Computed values

- RbCe₂Cl₆ [C2/c]: r²SCAN+U shifted to the HSE06 gap calculated absorption threshold measured from the band-gap energy 0.22 eV, lowest photon energy with direct absorption coefficient α_dir ≥ 10 μm⁻¹ 1.16 eV, linear absorption coefficient (direct transitions, 589 nm) 3.3 per μm, ideal solar cell efficiency for a 0.5 μm thick absorber with direct absorption only 23.6 %
- AgNiP₄O₁₂ [C2/c]: r²SCAN+U shifted to the HSE06 gap calculated absorption threshold measured from the band-gap energy 0.06 eV, lowest photon energy with direct absorption coefficient α_dir ≥ 10 μm⁻¹ 3.24 eV, linear absorption coefficient (direct transitions, 589 nm) 0.00 per μm, ideal solar cell efficiency for a 0.5 μm thick absorber with direct absorption only 11.6 %
- K3Ti2Br9 [P21]: r²SCAN+U+rVV10 shifted to the HSE06 gap calculated absorption threshold measured from the band-gap energy 0.07 eV, lowest photon energy with direct absorption coefficient α_dir ≥ 10 μm⁻¹ 3.88 eV, linear absorption coefficient (direct transitions, 589 nm) 0.00 per μm, ideal solar cell efficiency for a 0.5 μm thick absorber with direct absorption only 5.7 %
- Ag₂GaCrO₄ [P3̄m1]: r²SCAN+U shifted to the HSE06 gap calculated absorption threshold measured from the band-gap energy 0.59 eV, lowest photon energy with direct absorption coefficient α_dir ≥ 10 μm⁻¹ 4.00 eV, linear absorption coefficient (direct transitions, 589 nm) 0.00 per μm, ideal solar cell efficiency for a 0.5 μm thick absorber with direct absorption only 3.6 %
- Pb₄MnSb₃O₁₃ [Cm]: r²SCAN+U shifted to the HSE06 gap calculated absorption threshold measured from the band-gap energy 0.36 eV, lowest photon energy with direct absorption coefficient α_dir ≥ 10 μm⁻¹ 3.86 eV, linear absorption coefficient (direct transitions, 589 nm) 0.017 per μm, ideal solar cell efficiency for a 0.5 μm thick absorber with direct absorption only 7.1 %